Simulation summary

Compound & Space group & System & Functional & Remark & Result & experiment \\
\hline
vanadium rhenium silicide (V3Re4Si) & No. 229 & - & PBEsol & - & logarithmic mean energy of the phonons that couple 21.9 meV; product of λ and the phonons' mean square energy 191 meV² & - \\
B11 ZrAg & - & - & r2SCAN & - & resistivity from phonons at 300 K (in the basal plane) 15.41 μΩ cm; electrons' mean free path at 300 K 8.611 nm & - \\
Eu1 Hf1 O6 P1 & No. 42 & - & r2SCAN & - & formation energy -3.1 eV per atom & - \\
CdInPS & Pmn21 & - & HSE06 & - & theoretical least direct gap 1.51 eV; density 4.71 g/cm³; energy above competing phases 16 meV/atom & - \\
ZrSiC2 & P3m1 & - & PBEsol & - & theoretical smallest direct gap 0.832 eV & - \\
fluorite cadmium fluoride & No. 225 & - & optB88-vdW & - & bulk modulus 98 GPa & bulk modulus = 106 GPa \\
RbI2Br & Pnma & - & r²SCAN+rVV10 & without LO-TO splitting & highest zone-center phonon frequency 170 cm⁻¹ & - \\
MgMn3Te4 & Fdd2 & double counting: following, kelvin: 600 & PBEsol+DMFT at 600 K, paramagnetic & - & paramagnet's gap by DMFT 1.3 eV; paramagnet's largest lasting local moment along one axis by DMFT 4.8 μB; largest instantaneous local moment along one axis by DMFT 4.80 μB & - \\
MgZnSSe & Pmm2 & +2.4% biaxial strain in the (010) plane & PBEsol on HSE06 bands + spin-orbit coupling & - & electron mobility at 300 K (mean over directions) 319.4 cm²/(V s); electron mobility at 300 K (in the strained plane, on average) 336.0 cm²/(V s); electron mobility at 300 K (normal to the strained plane) 286.1 cm²/(V s); hole mobility at 300 K (mean over directions) 37.55 cm²/(V s); hole mobility at 300 K (in the strained plane, on average) 15.47 cm²/(V s); hole mobility at 300 K (normal to the strained plane) 81.72 cm²/(V s) & - \\
HgZnSeTe & R3m & - & LDA & - & shear modulus (Hill average) 18.06 GPa; Young's modulus (Hill average) 48.73 GPa; elastic constant C11 77.10 GPa; elastic constant C12 38.54 GPa; elastic constant C13 39.36 GPa; elastic constant C33 98.20 GPa & - \\
Ge1 Sb1 V1 & No. 129 & - & r2SCAN & - & net magnetic moment 0.0 μB per atom & - \\
Mg3NiO4 & Pm-3m & - & r²SCAN+rVV10 & - & theoretical least direct gap 2.86 eV & - \\